RbRu2O8 (R-3m)
functional: r2SCAN meta-GGA
magnetisation μ$_{0M}$: 0.061 T
spin polarisation at the Fermi level: 100 %

Ba4MnP4 (P42/nmc)
functional: r2SCAN+rVV10
magnetisation μ$_{0M}$: 0.13 T
spin polarisation at the Fermi level: 100 %

ThMoB$_{4}$ (Cmmm, no. 65)
functional: r2SCAN meta-GGA
magnetisation μ$_{0M}$: 0.056 T
spin polarisation at the Fermi level: 16 %

Pd$_{4}$Cu (I4/mmm, no. 139)
functional: r2SCAN meta-GGA
magnetisation μ$_{0M}$: 0.18 T
spin polarisation at the Fermi level: -63 %